First-principles data

r²SCAN gives In7GaP8 (F-43m) a Fröhlich-model mass m* of valence-band holes of 0.49 m₀ and a m_e* (Fröhlich model) of 0.092 m₀.